Compound	Space group	Method	Mean distance from the S site to its 2 nearest neighbours [Å]
ordered In0.5Al0.5S	Cm	r2SCAN	2.261